Simulation summary

DFT (r2SCAN) predicts that triclinic Nb4 Ti1 V1 (space group P-1, triclinic) has a ρλ figure of merit along the worst transport axis of 11.9 ×10⁻¹⁶ Ω m².
DFT (r2SCAN) gives RbPaIrO6 (space group Imma) a number of 5d electrons per iridium atom in filled states of 6.0, an occupied Ir 5d band center relative to the valence band maximum of -5.08 eV, a number of 2p electrons per oxygen atom in filled states of 4.7 and an occupied O 2p band center relative to the valence band maximum of -2.70 eV.
r²SCAN+U gives monoclinic CsMnGa2(PO4)3·2H2O (space group C2/c, monoclinic) (at 300 K) a v_median of heat-carrying phonons of 2.3 km/s.
HSE06 + spin-orbit coupling gives n-type conduction in antimonselite (Sb2Se3) a highest power factor normalised by the relaxation time at room temperature of 12 ×10¹⁰ W/(m K² s), a highest power factor normalised by the relaxation time at 600 K of 22 ×10¹⁰ W/(m K² s) and a highest power factor normalised by the relaxation time at 900 K of 31 ×10¹⁰ W/(m K² s).
HSE06 + spin-orbit coupling predicts that monoclinic Ag1 Ge1 P3 Si1 (space group Cm, monoclinic) has a S_undoped(300 K) with DOS scattering of -298 μV K⁻¹, a S_undoped(600 K) with DOS scattering of -94 μV K⁻¹ and a S_undoped(900 K) with DOS scattering of -33 μV K⁻¹.
r²SCAN+D4 predicts that trigonal Li2 N2 Nb1 (space group P-3m1, trigonal) has a formation enthalpy of -1.02 eV atom⁻¹.
hybrid DFT (HSE06) predicts that trigonal Br2 C1 Sc2 (space group P-3m1, trigonal) has a calculated band gap of 1.49 eV.
DFT (r2SCAN) gives Ti2NbO5N (space group P21/c) a density of 5.19 g/cm^3, a ΔE vs. competing phases of 48 meV atom⁻¹ and a cohesive energy per atom of 6.70 eV atom⁻¹.